First-principles data

(110) AlH6LiRb2 surface in #225, 11.3-Å-thick slab / r2SCAN+D4+SOC / CBM depth below vacuum: 1.69 eV
(10-10) CaCo2F6 surface in #162, CoF2-terminated, with CaF2 beneath, from the bulk band edges / HSE06 hybrid DFT / CBM depth below vacuum: 1.57 eV
C18H20N4NiO6 in P-1, (-111) surface, ending in 2 H over 2 H and HO, from the bulk band edges / r2SCAN+rVV10 / CBM depth below vacuum: 1.67 eV
(1-11) C20H24N2O14Rb2 surface in #2, terminated by H (out of HO2), with a half layer of H, HO, HO, 2 O (out of HO2) and H beneath, from the bulk band edges / r2SCAN+rVV10 / CBM depth below vacuum: 3.70 eV
(110) AgLaO8W2 surface in #12, O-terminated, with O and LaAgO2 beneath, from the bulk band edges / r2SCAN meta-GGA / CBM depth below vacuum: 3.19 eV
(112) Ba5FSb3 surface in #140, terminated by a half layer of Ba2F2, with Ba beneath, from the bulk band edges / r2SCAN+rVV10 / CBM depth below vacuum: 1.45 eV
(100) Cu2S2SeSi surface in #44, Cu2S2SeSi-terminated, with Cu2S2SeSi beneath, from the bulk band edges / HSE06 hybrid DFT / CBM depth below vacuum: 4.35 eV
(11-20) BiO6ScSr2 surface in #148, 5.8-Å-thick slab / GGA-PBEsol / CBM depth below vacuum: 4.13 eV